ordered K2Se0.5S0.5 (I41/amd); HSE06; calculated VBM–CBM gap: 3.1 eV